Te (Pm-3m, cubic) was studied in HSE03, where its unit-cell volume equals 31.69 Å³, its number of atoms in the cell equals 1 and its volume per atom equals 31.69 Å³. Within r2SCAN, MgTi2Au (Pmmm) is found to have a unit-cell volume (Z = 20) of 1378 Å³ and a volume per atom of 17.23 Å³. Within PBEsol, MnCoNi2 (Pmmm) is found to have a unit-cell volume of 42.63 Å³ and a number of formula units Z of 1. Cr3S4-type Ti<sub>2</sub>FeS<sub>4</sub> (C2/m, monoclinic) was studied in r2SCAN, where its unit-cell volume equals 237.0 Å³ and its number of atoms in the cell equals 14. GaMnFe<sub>2</sub> (P4/mmm, tetragonal) was studied in r2SCAN, where its unit-cell volume equals 50.44 Å³ and its number of atoms in the cell equals 4. Mg<sub>2</sub>AsN<sub>3</sub> (Cmc2<sub>1</sub>, orthorhombic) was studied in HSE06, where its unit-cell volume equals 285.8 Å³ and its number of formula units Z equals 4. Within r2SCAN+U+rVV10, TiInCs<sub>2</sub>Br<sub>6</sub> (C2/m, monoclinic) is found to have a unit-cell volume of 1510 Å³, a number of formula units Z of 4 and a volume per atom of 37.74 Å³. ordered Sn<sub>0.25</sub>Ge<sub>0.75</sub>Se (Cmmm, orthorhombic) was studied in PBE, where its unit-cell volume (16 atoms) equals 381.6 Å³. Within r2SCAN, Sc5AgIn2 (Cmmm) is found to have a unit-cell volume of 360.3 Å³ and a number of formula units Z of 2. Within WC, CoW (Pmma, orthorhombic) is found to have a unit-cell volume (Z = 2) of 51.06 Å³ and a volume per atom of 12.76 Å³. BePbRbBr<sub>5</sub> (C2/c, monoclinic) was studied in r2SCAN+rVV10, where its unit-cell volume (32 atoms) equals 1086 Å³. CuNiY (P-6m2, hexagonal) was studied in MACE-MPA-0 (machine-learned potential), where its unit-cell volume (Z = 1) equals 54.06 Å³. MoW<sub>3</sub>O<sub>12</sub> (Pmm2, orthorhombic) was studied in SevenNet-l3i5 (machine-learned potential), where its unit-cell volume equals 232.1 Å³ and its number of formula units Z equals 1. Within PBE+D3(BJ), NaGeI3 (P21/m) is found to have a unit-cell volume of 359.5 Å³ and a number of formula units Z of 2. AgI<sub>3</sub> (R-3m, rhombohedral) was studied in LDA, where its unit-cell volume (hexagonal axes) equals 431.1 Å³, its number of atoms in the cell equals 12 and its volume per atom equals 35.92 Å³. Sn<sub>3</sub>Pb<sub>2</sub>NbCs<sub>3</sub> (Cmcm, orthorhombic) was studied in PBE, where its unit-cell volume (36 atoms) equals 1574 Å³.